Calculated properties

formula; space group; case; method; result
trigonal Nb5MoC3N3; P3m1, #156; -; PET-OMAD-S (machine-learned potential); lowest optical phonon frequency at Γ (imaginary shown as negative) 82.19 cm⁻¹
monoclinic Cd2Si2PSbAs2; C2, #5; +2% uniaxial strain along [010], other dimensions held; PET-MAD-S 1.6 (machine-learned potential); lowest optical phonon frequency at Γ (imaginary shown as negative) 50.74 cm⁻¹
triclinic BeCdGeS3O; P1, #1; -; PBEsol; "lowest optical phonon frequency at Γ (imaginary shown as negative) 82.57 cm⁻¹; ε∞ (isotropic average) 5.953; directionally averaged long-wavelength refractive index 2.440"